| Formula | Symmetry | Theory | Result |
|---|---|---|---|
| delta-NaAsSe2 | - | DFT-PBE | cell volume 1791 Å³; number of atoms in the cell 64 |
| Co4Sb4Te3S | P1 | MACE-MPA-0 (machine-learned potential) | cell volume 242.3 Å³; number of formula units Z 1; volume per atom 20.19 Å³ |
| Ta6FeP2 | P-62m | DFT-PBEsol | cell volume (Z = 1) 138.2 Å³ |
| PbB4O7 | Pmn2_1 | DFT-r2SCAN | cell volume 205.7 Å³; number of formula units Z 2 |